{"formula": "monoclinic Rb₂TeO₃ (rubidium tellurite)", "sg": "C2/m, monoclinic", "xc": "hybrid DFT (HSE06)", "calculated least direct gap [eV]": 4.92}
{"formula": "monoclinic Zn(OH)₂·3H₂O", "sg": "Cc, monoclinic", "xc": "r²SCAN+rVV10", "calculated least direct gap [eV]": 3.69}
{"formula": "monoclinic NaCrP₂Se₆", "sg": "C2, monoclinic", "xc": "r²SCAN+rVV10", "calculated least direct gap [eV]": 1.33}
{"formula": "tetragonal Rb₂SnI₂Br₄", "sg": "I4/m, tetragonal", "xc": "r²SCAN+rVV10", "calculated least direct gap [eV]": 1.29}